Simulation summary

With r²SCAN+rVV10, we obtain for Zn(Ni) in MgScNi4 (F-43m) (1 in every 16 substituted) (remark: doubtful: it includes the strain energy of another functional's geometry) a substitution energy E_sub of -0.06 eV.
Calculations on Na substituting for La (site 1 of 2) in cubic La2O3 (Ia-3) (1 in 16) with DFT-HSE06 (remark: doubtful: it includes the strain energy of another functional's geometry) yield a substitution energy E_sub of 10.37 eV.
Calculations on Pb(V) in VN (I4_1md) (1 in every 18 substituted) with DFT (LDA) (remark: doubtful: it includes the strain energy of another functional's geometry) yield a substitution energy E_sub of 9.33 eV.
Calculations on Pt(Ir) (next to 6 Ir, 4 Mg and 4 Zr) in MgZr2Ir3 (P4/mmm) (1 in every 12 substituted) with DFT (LDA) (remark: doubtful: it includes the strain energy of another functional's geometry) yield a substitution energy E_sub of -0.30 eV.